{"formula": "monoclinic Gd₂Mo₃O₁₂ (gadolinium molybdate)", "sg": "C2/c", "case": "neutral Gd vacancy, Gd-rich chemical potentials", "xc": "r²SCAN", "E_f (unrelaxed) [eV]": 17.09, "change in net magnetisation [Bohr magnetons]": -8}
{"formula": "monoclinic Ag₂O₄SiZn", "sg": "Pc", "case": "neutral Zn vacancy, Zn-rich chemical potentials", "xc": "r²SCAN", "E_f (unrelaxed) [eV]": 6.54, "change in net magnetisation [Bohr magnetons]": 0.0}
{"formula": "VNi3Al2", "sg": "P4/mmm", "case": "neutral Al vacancy, Al-rich", "xc": "r²SCAN", "E_f (unrelaxed) [eV]": 2.80, "change in net magnetisation [Bohr magnetons]": 0.2}
{"formula": "hexagonal C₂GaNb₄P", "sg": "P6̄m2", "case": "neutral P vacancy, P-rich chemical potentials", "xc": "r²SCAN", "E_f (unrelaxed) [eV]": 3.05, "change in net magnetisation [Bohr magnetons]": 0.0}